Y₃Cu₄Sn₄ in Immm, (110) slab | RPBE (remark: on (110), nearest to Sn) | RPBE energy barrier for dissociative chemisorption of H₂(g) 0.65 eV | ΔE‡(H₂* dissociation, RPBE) 0.75 eV | E_TS for H₂ dissociation in RPBE 0.65 eV | final-state energy E_FS for H₂ dissociation (adjacent fragments, RPBE) 0.10 eV